With HSE06, we obtain for HfTiSi2O8 [I-4m2] a volume of 10.2 Å³ per atom.
With r2SCAN+rVV10, we obtain for Al3Br12Sm(10-11) surface [P3121, trigonal] a surface energy of 0.16 J/m².
Calculations on MoIr deposited on GaAs(100) with r2SCAN with HSE06 band edges (remark: this method failed its lab check) yield an electron barrier of 0.74 eV and a hole barrier of 0.48 eV.
With PBEsol, we obtain for substitutional tin on the indium site (Sn_In) (site 2 of 5) in AlAs4In5Sb2 [P3m1, trigonal] (substituted fraction x = 1/15) a theoretical gap between filled and empty levels of 0.000 eV.
With PET-MAD-S 1.6 (machine-learned potential), we obtain for ordered Mg0.25Zn0.75Se0.75Te0.25 [R3m, rhombohedral] (remark: without LO-TO splitting) a highest zone-center phonon frequency of 302 cm⁻¹.
Calculations on Ga2La3Ni4(001) surface [C2/m, monoclinic] (outermost layer La, subsurface Ni) with r2SCAN yield an outer atoms move out from slab middle (La) of 0.08 Å.
Calculations on a LaGa2(10-11)/PtSb(10-10) junction with r2SCAN+rVV10 yield a work of separation of 1.79 J/m², a shortest distance across of 2.57 Å and a contact potential of -1.01 eV.
With r2SCAN shifted to the HSE06 gap, we obtain for Au3Lu3Sb4 [I-43d, cubic] a refractive index at long wavelengths of 4.67, an electronic permittivity of 21.8, a refractive index at 589 nm of 5.14, an onset of direct absorption at 1 per μm of 1.27 eV, a theoretical onset above band gap of 0.29 eV and an onset of direct absorption at 10 per μm of 1.59 eV.